HfYCa₂As₄ in P2/m; DFT (r2SCAN); ε2 at 0.5 eV excluding the intraband (Drude) term 11; ε2 at 0.75 eV excluding the intraband (Drude) term 18; ε2 at 1 eV excluding the intraband (Drude) term 9.0; ε2 at 1.25 eV excluding the intraband (Drude) term 10; ε2 at 1.5 eV excluding the intraband (Drude) term 12; ε2 at 2 eV excluding the intraband (Drude) term 9.5